Formula & Symmetry & Functional & Unit cell volume (Z = 4) [Å³] & Volume per atom [Å³] \\
\hline
SrSmGa$_{3}$O$_{7}$ & Cmm2, orthorhombic & HSE06 & 674.4 & 14.05 \\